Computed values

Ag6ZnSb (space group P4/mmm) / r²SCAN / cell volume V: 143.6 Å³ / number of formula units Z: 1